Calculated properties

K₂Be(SO₄)₂·2H₂O (P2₁/c)
functional: r2SCAN
electron m* at 25° relative to the a–b plane normal: 0.55 m0
conduction-band effective mass normal to that direction: 0.58 m0

Pd2Si (P4/nmm)
functional: PET-OMat-S (machine-learned potential)
lowest zone-centre optic mode frequency (negative when imaginary): 72.85 cm⁻¹

Sr₂GaGeN (P2₁/m)
functional: r2SCAN
calculated direct gap Eg^dir: 0.90 eV

Cu₂CdSnTe₂S₂ (C2), (100) surface plane
functional: r2SCAN
surface ionization energy: 4.92 eV

CuNbF₆ (Fm3̄m)
functional: HSE06 + spin-orbit coupling
remark: The electrons are so heavy that they may hop rather than move in bands, which the calculation assumes
intrinsic thermopower at 900 K: 837 uV/K

LaIn₃S₆ (P2₁/m)
functional: r2SCAN
√⟨u_a²⟩ of La at 298 K: 0.092 angstrom
RMS atomic displacement (La, b axis, 298 K): 0.077 angstrom
298 K rms displacement ⟨u_c²⟩^(1/2) of lanthanum atoms: 0.097 angstrom
√⟨u_a²⟩ of In at 298 K: 0.109 angstrom
RMS atomic displacement (In, b axis, 298 K): 0.098 angstrom
298 K rms displacement ⟨u_c²⟩^(1/2) of indium atoms: 0.126 angstrom

Mn₃Al₉Ge (P6₃/mmc)
functional: r2SCAN
average Bader charge of Mn: -1.76 e
average Bader charge of Al: 0.73 e
average Bader charge of Ge: -1.31 e

dehydroxylated pyrophyllite (Al₂Si₄O₁₁) (P1̄)
functional: PBEsol+D3(BJ)
remark: doubtful: it includes the strain energy of another functional's geometry
formation energy: -2.82 eV atom⁻¹